First-principles data

1. HfSeS₄ in P1̄: vdW-DF3-opt2 volume of the unit cell (6 atoms) 130.3 Å³
2. α-WO₃ in P4/nmm: MACE-MPA-0 (machine-learned potential) volume of the unit cell (Z = 2) 115.7 Å³, volume per atom 14.46 Å³
3. Ir₂CoAl₃ in P3̄m1: LDA volume of the unit cell (6 atoms) 74.97 Å³
4. Sn₂Se₃ in C2/m: LDA cell volume 244.7 Å³, number of atoms in the cell 10, volume per atom 24.47 Å³
5. HgY in Pm3̄m: PET-OMAD-S (machine-learned potential) unit-cell volume (Z = 1) 49.18 Å³
6. Sr₂Ir₂AlSi in P4mm: r2SCAN unit cell volume (Z = 1) 142.4 Å³, volume per atom 23.73 Å³
7. Sc2Cu2S2TeSe in Cm: HISS volume of the conventional unit cell 338.8 Å³, number of formula units Z 2, volume per atom 21.18 Å³
8. NbZrTa2Si2 in I4mm: r2SCAN cell volume V 208.9 Å³, number of atoms in the cell 12
9. Mo₇Ir₃ in P3m1: MACE-MPA-0 (machine-learned potential) unit-cell volume 152.5 Å³, number of formula units Z 1
10. Cs₂PdAuI₅ in P4/mmm: r2SCAN cell volume 374.8 Å³, number of atoms in the cell 9, volume per atom 41.64 Å³
11. Sr4SiGeO8 in F222: r²SCAN+SOC volume of the conventional unit cell 872.1 Å³, number of formula units Z 4, volume per atom 15.57 Å³
12. Al5PBi2Sb2 in R3m: r2SCAN volume of the unit cell (hexagonal axes, 30 atoms) 856.9 Å³
13. RhPSe in Pbca: r2SCAN cell volume (24 atoms) 403.9 Å³
14. Hf2FeCu in P4/mmm: PBEsol unit cell volume (Z = 1) 62.54 Å³
15. CsNb₃Sb₅ in P6/mmm: r²SCAN+rVV10 unit cell volume (Z = 1) 264.7 Å³, volume per atom 29.41 Å³
16. magnesite (MgCO₃) in R3̄c: r²SCAN+D3 volume of the unit cell (hexagonal axes, 30 atoms) 275.4 Å³